PBEsol predicts that GaMn₂Ti [P4/mmm] (remark: doubtful) has a density of 7.487 g/cm³, a mean distance to the nearest neighbour of 2.546 Å, a lattice constant a of 4.007 Å, a lattice constant c of 3.143 Å and a mean distance from the Ga site to its 8 nearest neighbours of 2.546 Å.

rev-vdW-DF2 gives CaSb₂S₄ [R3̄m] a density of 4.038 g/cm³, a mean distance to the nearest neighbour of 2.735 Å, a lattice constant a of 3.950 Å, a lattice constant c of 37.61 Å and a mean distance from the Sb site to its 6 nearest neighbours of 2.812 Å.

PBEsol gives Nb₃Li₂O₆ [P6₃/mcm] a density of 5.61 g/cm³, an energy above competing phases of 25 meV/atom and a states at Fermi level of 0.21 per eV per atom.

r²SCAN+rVV10 gives Pd₂RhSr₈ [C2/m] a density of 3.72 g/cm³.

r²SCAN predicts that Al₁₅Mg₅O₃ [P4/mmm] has a density of 2.77 g/cm³, a cohesive energy of 3.78 eV/atom and a states at Fermi level of 0.309 per eV per atom.

r²SCAN+rVV10 predicts that amorphous ZrO₂-doped HfO₂ (10 mol% ZrO₂) (remark: a learned potential made the glass) has a density of 9.16 g/cm³.

r²SCAN gives Pd₄NbZr₅ [P4/mmm] a density of 8.55 g/cm³.

PBEsol gives TiFe2 [Fd-3m] a density of 7.26 g/cm³, an energy above competing phases of 13 meV/atom and a states at Fermi level of 1.57 per eV per atom.